1. Na4Ge2Se5 [#2]: r²SCAN+rVV10 total magnetization per formula unit 0.00 μ_B
2. Ba2ZnGe2S7 [P-421m]: r2SCAN total magnetization per formula unit 0.00 μ_B